First-principles data

Within r2SCAN, intrinsic part, bands filled at 300 K, Cu6Pd3Te5 (I4/mmm) is found to have an intrinsic spin Hall conductivity calculated with r²SCAN of 269 ħ/e S/cm and a r2SCAN spin Hall conductivity with spin polarization parallel to the spin current of 172 ħ/e S/cm.

Sr2Ir3Sb (R-3m) was studied in r2SCAN, intrinsic part, bands filled at 300 K, where its intrinsic spin Hall conductivity calculated with r²SCAN equals 262 ħ/e S/cm and its r2SCAN spin Hall conductivity with spin polarization parallel to the spin current equals 441 ħ/e S/cm.